First-principles data

formula; space group; system; functional; remark; result; measured
monoclinic AuBaO2; C2/m, #12; -; r2SCAN + spin-orbit coupling; -; "valence spin splitting 0.00 meV; valence spin splitting coefficient α 0.00 eV Å; conduction spin splitting 0.00 meV; conduction spin splitting coefficient α 0.00 eV Å"; -
Mg6SiO8; Fm-3m; -; evGW0; -; calculated band gap 8.77 eV; -
monoclinic LuNbO4(010) with a monoclinic Ni3Sn4(20-1) overlayer; -; -; r2SCAN+rVV10; -; "shortest distance across 1.98 Å; interface dipole 0.44 eV"; -
tetragonal perovskite VPbO3; -; -; r2SCAN+U; -; hole mass (in the ab plane) 4.6 m_e; -
HPC-Bi2O3; -; holes; r2SCAN + spin-orbit coupling; -; "Seebeck coefficient at 300 K (doping 1e+18 per cm³) 673 μV/K; Seebeck coefficient at 300 K (doping 1e+19 per cm³) 475 μV/K; Seebeck coefficient at 300 K (doping 1e+20 per cm³) 277 μV/K; Seebeck coefficient at 300 K (doping 1e+21 per cm³) 78 μV/K"; -
tetragonal Ga2Ir2Fe2TiHf; P-4m2, #115; -; DFT-r2SCAN; -; "energy above hull 110 meV/atom; cohesive energy 5.60 eV/atom; density 12.9 g/cm³; formation energy with spin-orbit coupling -0.558 eV/atom"; -
cubic Mn4La3Si4; I-43m, #217; -; DFT-r2SCAN; -; "nearest neighbours (Mn–Si) 2.42 Å; nearest neighbours (La–Si) 3.15 Å"; -
Cd(0001) on C(110) (diamond structure); -; -; r2SCAN+rVV10; this method failed its lab check; "work of separation 1.59 J/m²; work of adhesion (at most twice the metal's surface energy) 0.92 J/m²; contact angle 0 degrees"; -
cubic ZrAs; Fm-3m, #225; -; DFT-r2SCAN; -; "phonon-limited resistivity at 300 K along the best direction in r2SCAN, with any correction for spin-orbit coupling 40.35 μΩ cm; product of density and phonon-limited resistivity at 300 K 273.9 μΩ cm g/cm³"; -
Zr2O3; P-4m2; -; DFT-r2SCAN; -; "density 6.79 g/cm³; cohesive energy 7.36 eV/atom; states at Fermi level 0.133 per eV per atom"; -
tetragonal Sc2ZnGeN4; I-4, #82; -; mBJ; -; mean electron effective mass 1.36 electron masses; -
tetragonal Rh2RuSc3; P4/mmm, #123; -; DFT-r2SCAN; -; "mean Bader basin volume (Sc) 10.0 Å³; mean Bader basin volume (Ru) 22.7 Å³; mean Bader basin volume (Rh) 22.8 Å³"; -
trigonal NiCo5Fe3Ge3; P3m1, #156; -; DFT-r2SCAN; -; "largest atomic moment 3.14 μB; magnetisation 1.46 T; size of the spin polarisation at Fermi level 44 %; lead of parallel spins over the best other order 4 meV per magnetic atom"; -
SrCa5S6; C2/m; Co on Ca's site, site 4h at 0 0.17 0.5, in the growth that favours it most; r2SCAN with HSE06 band edges; -; formation energy with Fermi level in mid gap 1.35 eV; -
MnFe2Si; P4/mmm; spins 120° spiral; DFT (LDA); -; net magnetic moment 0.00 μB per atom; MnFe2Si (L2_1, Fm-3m): saturation moment per atom 0.6 μB (5 K, bulk, prepared at 900 C)
orthorhombic RuLa5Ge2; Pbam, #55; -; DFT-r2SCAN; -; states at the Fermi level 0.83 per eV per atom; -